{"formula": "Ag6AmF12", "sg": "P-1", "xc": "r²SCAN", "mean Bader charge (Ag) [e]": 0.98, "mean Bader charge (Am) [e]": 2.58, "mean Bader charge (F) [e]": -0.70}
{"formula": "In4Al2NSb5", "sg": "Pm, monoclinic", "xc": "MACE-MPA-0 (machine-learned potential)", "remark": "without LO-TO splitting", "highest zone-center phonon [cm⁻¹]": 430}
{"formula": "CuAu-ordered Ga2AsP", "case": "V_P center", "xc": "r2SCAN with HSE06 band edges", "remark": "further charges may be stable", "transition level above valence band (-2/-3) [eV]": 1.71, "transition level below conduction band (-2/-3) [eV]": 0.18}
{"formula": "Ba12Sb5P2", "sg": "C2/m", "xc": "r2SCAN+rVV10", "electrons outside the atoms per formula unit": 0.21}
{"formula": "Cd3Mg3S5Te", "sg": "P3m1, trigonal", "xc": "revPBE0", "theoretical band gap [eV]": 1.78}
{"formula": "Cs2TlVSe4", "sg": "I-42m", "case": "-2.25% uniaxial strain along [110]", "xc": "MACE-MPA-0+D3(BJ) (machine-learned potential)", "volume [Å³ per atom]": 34.0}
{"formula": "WAl", "case": "film with its surfaces parallel to the (001) planes, about 11 Å thick, with gallium in place of the outermost aluminum", "xc": "GGA-PBEsol", "work function [eV]": 4.01}
{"formula": "Rh2Pd3", "sg": "I4/mmm, tetragonal", "case": "in the unit cell of Rh2Ni3", "xc": "GGA-PBEsol", "lowest optical phonon at the zone centre (negative if imaginary) [cm⁻¹]": 147.9}
{"formula": "Ca3MnN3", "sg": "Cmcm, orthorhombic", "xc": "r²SCAN", "energy above hull [meV/atom]": 0.0, "cohesive energy [eV/atom]": 4.45, "density [g/cm³]": 3.39}
{"formula": "V2CrCo", "sg": "P4/mmm, tetragonal", "xc": "r²SCAN", "nearest neighbours (V–Co) [Å]": 2.51, "nearest neighbours (V–Cr) [Å]": 2.51}
{"formula": "Mg2In6Ga", "sg": "C2/m, monoclinic", "xc": "r²SCAN", "shear modulus [GPa]": 7.4, "Young's modulus [GPa]": 21.0, "Poisson ratio": 0.42, "density [g/cm³]": 6.30, "hydrostatic bulk modulus [GPa]": 45.7, "universal anisotropy index": 1.1}
{"formula": "Zr3Ir", "sg": "I-42m, tetragonal", "xc": "r²SCAN", "magnetisation [T]": 0.034, "spin polarisation at Fermi level [%]": 8}